Computed values

Formula & Space group & Method & Remark & Net magnetic moment [μB per formula unit] \\
\hline
Ac$_{2}$AlO$_{6}$V & #139 & HSE06 & - & 0.00 \\
VNb2Pt2S10 & P-3m1 & SCAN+rVV10 & another spin order may be lower & 1.12 \\
Fe$_{2}$Ni & #164 & WC & - & 5.70 \\
Cr$_{4}$Mn$_{2}$SeTe$_{7}$ & #160 & r2SCAN & - & 22.00 \\
BiO$_{6}$SbTi$_{2}$ & #8 & SCAN & another spin order may be lower & 1.81 \\
Fe$_{4}$Mn$_{3}$ & #139 & r2SCAN & the magnetic order is undecided & 3.80 \\
C12H8CuMo3N4O11 & P-1 & r2SCAN+rVV10 & - & 0.00 \\
Ge$_{2}$Ni$_{5}$Si & #139 & r2SCAN & - & 0.00 \\
Co$_{4}$Ir & #87 & TASK & - & 8.81 \\
Ag$_{2}$Se & #129 & HSE06 & - & 0.00 \\
Cs2TlInI6 & Fm-3m & r2SCAN+rVV10 & - & 0.00 \\
Ac4SbSi2O8F & P21/m & r2SCAN & - & 0.00 \\